1. NiO [Fm-3m], (210) surface, ending in NiO over NiO: r2SCAN+U change in distance of the outermost O atoms from the slab midplane on relaxation -0.05 Å, change in distance of the outermost Ni atoms from the slab midplane on relaxation -0.09 Å
2. cubic Sr2Ir [Fm-3m, No. 225], (110) face, outermost layer Sr2Ir, subsurface Sr2Ir: r2SCAN change in distance of the outermost Ir atoms from the slab midplane on relaxation -0.21 Å, change in distance of the outermost Sr atoms from the slab midplane on relaxation 0.04 Å
3. monoclinic LaSiP3 [P21/c, No. 14], (001) face, outermost layer P, subsurface Si: r2SCAN change in distance of the outermost P atoms from the slab midplane on relaxation 0.09 Å
4. monoclinic LiAsO3 [C2/c, No. 15], (110) face, outermost layer O (out of AsO2), subsurface AsO (out of AsO2) and O: r2SCAN change in distance of the outermost O atoms from the slab midplane on relaxation -0.08 Å
5. B2 TaW, (110) face, outermost layer TaW, subsurface TaW: r2SCAN change in distance of the outermost Ta atoms from the slab midplane on relaxation -0.05 Å, change in distance of the outermost W atoms from the slab midplane on relaxation -0.06 Å
6. NiAs-type RhBi, (0001) face, outermost layer half a layer of Rh, subsurface Bi: r2SCAN change in distance of the outermost Rh atoms from the slab midplane on relaxation -0.21 Å
7. MnV2O6 [C2/c], (110) surface, ending in O (out of VO) over V (out of VO) and 2 O: r2SCAN+U change in distance of the outermost O atoms from the slab midplane on relaxation -0.06 Å
8. CrTe3 [P21/c], (100) surface, ending in Te over 2 Te: r2SCAN+rVV10 change in distance of the outermost Te atoms from the slab midplane on relaxation 0.00 Å
9. cubic BaPt2 [Fd-3m, No. 227], (110) face, outermost layer half a layer of Pt, subsurface BaPt: r2SCAN change in distance of the outermost Pt atoms from the slab midplane on relaxation -0.27 Å